Calculated properties

* K3Ce2VS6 (space group C2/m): r2SCAN+rVV10 cell volume (24 atoms) 603.6 Å³, volume per atom 25.15 Å³
* ordered ScZr₀.₅Ti₀.₅Co₂ (space group P4/mmm): GGA-PBEsol cell volume (8 atoms) 114.1 Å³
* Sc₅Ge₃ (space group P6₃/mcm): revPBE+D3 cell volume (Z = 2) 306.7 Å³, volume per atom 19.17 Å³
* Li₃NbS₄ (space group P4̄3m): BLYP cell volume (Z = 1) 245.5 Å³
* skutterudite CeFe₄P₁₂: rVV10 cell volume 488.6 Å³, number of atoms in the cell 34, volume per atom 14.37 Å³
* Na2Ca2SbBi (space group P4mm): GGA-PBEsol cell volume (Z = 1) 207.8 Å³, volume per atom 34.63 Å³
* vacancy-ordered double perovskite cesium hexabromotellurate(IV): BLYP cell volume (Z = 4) 1624 Å³
* Mn₂Rh₄AlSn (space group P4/mmm): r²SCAN cell volume 115.3 Å³, number of atoms in the cell 8
* ordered PbSe₀.₅Te₀.₅ (space group Cm): GGA-PBEsol cell volume (24 atoms) 738.2 Å³, volume per atom 30.76 Å³
* BaB2O4 (space group P21/c): r2SCAN+rVV10 cell volume 327.0 Å³, number of atoms in the cell 28
* CrCo₂ (space group Cm): GGA-PBEsol cell volume 123.3 Å³, number of atoms in the cell 12
* Zr₂Rh₂Ge (space group C2/c): r²SCAN cell volume (20 atoms) 347.2 Å³